Within PBE, MnFeSb in #129 is found to have a cell volume of 97.03 Å³ and a number of atoms in the cell of 6.
Within PBEsol, LuInSi2O7 in #5 is found to have a volume of the unit cell (22 atoms) of 270.7 Å³ and a volume per atom of 12.31 Å³.